[DFT (r2SCAN)] K₄NaMg₃F₁₂ [Im3̄m]: quadrupole asymmetry parameter for magnesium = 0.00, Mg NQCC (absolute value) = 10.2 MHz, highest Mg NQR frequency = 3.06 MHz
[r2SCAN+rVV10] BaY₂O₂ [I4/mmm]: quadrupole asymmetry parameter for oxygen = 0.00
[DFT (r2SCAN)] Ta₂RhAu [I4/mmm]: quadrupole asymmetry parameter for tantalum = 0.00, V_zz at the Rh nucleus = -7.32 ×10²¹ V/m², quadrupole asymmetry parameter for rhodium = 0.00
[DFT (r2SCAN)] Hf₂AuP [R3̄m]: quadrupole asymmetry parameter for hafnium = 0.00, V_zz at the P nucleus = 0.10 ×10²¹ V/m², quadrupole asymmetry parameter for phosphorus = 0.00
[DFT (r2SCAN)] WCrRuPt [Pmmm]: quadrupole asymmetry parameter for ruthenium = 0.40
[DFT (r2SCAN)] Pt₃GeBi₂ [Cmcm]: quadrupole asymmetry parameter for germanium = 0.99, Ge NQCC (absolute value) = 25.0 MHz, highest Ge NQR frequency = 3.82 MHz, V_zz at the Bi nucleus = -9.37 ×10²¹ V/m², quadrupole asymmetry parameter for bismuth = 0.85
[DFT (r2SCAN)] WNiRhPt₃ [Cmcm]: quadrupole asymmetry parameter for rhodium = 0.99
[DFT (r2SCAN)] Cs₂HgPdF₆ [I4/mmm]: quadrupole asymmetry parameter for cesium = 0.00
[DFT (r2SCAN)] Ti₃IrPd₂ [P4/mmm]: quadrupole asymmetry parameter for palladium = 0.00